| Formula | Space group | System | Method | Remark | Result |
|---|---|---|---|---|---|
| Ag1 Ge3 Zr5 | P6₃/mcm, #193 | - | r2SCAN | - | principal EFG component Vzz at the Ag site -5.01 ×10²¹ V/m²; (Vxx − Vyy)/Vzz at the Ag site 0.00; principal EFG component Vzz at the Ge site 2.90 ×10²¹ V/m²; (Vxx − Vyy)/Vzz at the Ge site 0.74; Ge quadrupolar coupling constant CQ (absolute value) 13.7 MHz; highest ν_NQR(Ge) 2.18 MHz |
| tetragonal Pb₂ZrTiO₆ (110) [perovskite (100)] grown on rock-salt KF (100) | - | - | r2SCAN+rVV10 | - | W_sep 0.78 J/m2; shortest nearest-neighbour distance across the interface 2.11 Å; interface dipole 3.19 eV |
| marcasite-type ruthenium ditelluride | - | As incorporated on the Te sublattice | HSE06 | further charges may be stable | (0/−) acceptor level above the valence band 0.01 eV; (0/−) acceptor level below the conduction band 1.07 eV |
| Co1 Ge3 Pd5 | Amm2, #38 | double counting: fixed, bands: pbesol, kelvin: 600 | PBEsol+DMFT at 600 K with a fixed double counting, paramagnetic | - | paramagnetic DMFT band gap 0.0 eV; largest persistent on-site moment along one axis in the paramagnetic DMFT solution 1.71 μB; largest DMFT instantaneous on-site magnetic moment (z component) 1.92 μB |
| single-layer MoTe₂ in contact with graphite | - | - | r2SCAN+rVV10 | - | work of adhesion W_adh for rigid separation 0.319 J/m2; vertical separation dz at the interface 3.676 Å; contact work function 4.305 eV; sheet-induced vacuum level shift 0.284 eV |
| pyrite platinum dinitride | - | at 300 K | r2SCAN | - | third- to second-order force ratio F3/F2 in percent at classical thermal displacements 8; four-phonon share of heat-carrying phonon scattering in per cent 2; wave-like tunneling share of κL in percent 0.00 |
| Ge2 Pd3 Y1 | C2/m, #12 | - | r2SCAN | - | formation enthalpy -0.8 eV per atom |
| Al1 Cl6 Cs2 Rb1 | Fm3̄m, #225 | - | r2SCAN+rVV10 | - | distance to the convex hull 15 meV per atom; E_coh 3.60 eV per atom; ρ 3.18 g/cm^3 |
| Al1 Fe1 Ga1 Ni1 | Pmmm, #47 | - | r2SCAN | - | first-neighbor distance r(Fe–Ga) 2.50 Å; first-neighbor distance r(Ni–Al) 2.50 Å |
| melt-quenched amorphous Ge₃₃.₃₃O₆₆.₆₇ | - | interstitial O, mean over sites, Fermi level at the valence band's top, against O2 molecules | r2SCAN | the same calculation in HSE06 failed its lab check; a learned potential made the glass | defect formation energy E_f in the +1 charge state 0.34 eV; defect formation energy E_f in the 0 charge state 1.06 eV; defect formation energy E_f in the -1 charge state 3.63 eV; defect formation energy E_f in the -2 charge state 5.74 eV |
| PdCu6Au | P4/mmm | - | r2SCAN | - | ε1 at 633 nm -13; imaginary part of the dielectric function at 633 nm 13 |
| alpha-Al2O3 | R-3c | interstitial Ni | HSE06 | - | zero-phonon line for hole capture in charge state +1 4.50 eV; reorganization energy for hole capture by the q = +1 defect 1.50 eV; ⟨ħω⟩ (h⁺ capture, initial q = +1) 83 meV; lower bound on the HR factor for hole capture at charge +1 18.1; classical hole capture barrier (q = +1) 1.51 eV; emission peak energy for radiative hole capture in charge state +1 3.00 eV |
| Cu2 Mn1 Na2 Te4 | C2/m, #12 | - | r2SCAN | - | plasma frequency ωp 2.33 eV; RMS Fermi velocity 3.41 ×10⁵ m/s; ρλ 34.3 ×10⁻¹⁶ Ω m²; minimum plasma frequency 1.57 eV; largest principal value of ωp 3.04 eV; resistivity–mean free path product along the best axis 23.0 ×10⁻¹⁶ Ω m² |
| Ag1 Ba2 Bi3 Pt4 | P4̄m2, #115 | - | r2SCAN+rVV10 | - | g(EF) 0.45 per eV per atom |
| MgRuSi | Fmmm | - | r2SCAN | - | occupation n_4d per Ru atom 7.8; centroid of the occupied Ru 4d PDOS (EF = 0) -2.95 eV; occupation n_3p per Si atom 2.9; centroid of the occupied Si 3p PDOS (EF = 0) -4.46 eV |
| BaPdSi3 | I4mm | - | r2SCAN | - | plasma frequency ωp 4.97 eV; RMS Fermi velocity 7.38 ×10⁵ m/s; ρλ 15.7 ×10⁻¹⁶ Ω m²; minimum plasma frequency 3.63 eV; largest principal value of ωp 5.53 eV; resistivity–mean free path product along the best axis 13.3 ×10⁻¹⁶ Ω m² |